DFT results

Sn$_{5}$La$_{2}$Ca (space group Cmcm, no. 63) by DFT-r2SCAN => ε″ (interband, 0.5 eV) 52, ε″ (interband, 0.75 eV) 41, ε″ (interband, 1 eV) 35, ε″ (interband, 1.25 eV) 32, ε″ (interband, 1.5 eV) 33, ε″ (interband, 2 eV) 25
IrTiSc (space group P-62m, no. 189) by DFT-r2SCAN => mean Bader charge on scandium atoms 1.59 e, mean Bader charge on titanium atoms 1.25 e, mean Bader charge on iridium atoms -2.84 e
RbNa<sub>2</sub>ScBr<sub>6</sub> (space group R3) by r2SCAN+rVV10 => 4p-projected electron count per Rb site in the occupied bands 6.0, band center ε_4p − E$_{VBM}$ of occupied Rb states -8.97 eV, 3d-projected electron count per Sc site in the occupied bands 1.5, 4p-projected electron count per Br site in the occupied bands 5.6, band center ε_4p − E$_{VBM}$ of occupied Br states -1.07 eV
VHfCa$_{2}$O$_{6}$ (space group P2$_{1}$/c, no. 14) by r2SCAN+U => magnetic ordering (Curie) temperature 20 K, magnetic transition temperature (MFA) 28 K, Weiss temperature 28 K, magnon bandwidth 31 meV, D$_{sw}$ 54 meV Å², exchange stiffness A 0.19 pJ/m